Simulation summary

In3Ga2P2As3 (C2) by DFT-r2SCAN → mean distance d<sub>avg</sub> of the 4 nearest atoms from the As site 2.550 Å